Simulation summary

We ran an optimally tuned hybrid (PBE-based, with a spin-orbit correction) on fergusonite YNbO4 in C2/c and found that its computed excess of the least direct gap over the band gap, by the optimally tuned hybrid is 0.13 eV. We ran an optimally tuned hybrid (PBE-based, with a spin-orbit correction) on Zn2CuLuTe4 in R3m and found that its computed excess of the least direct gap over the band gap, by the optimally tuned hybrid is 0.41 eV.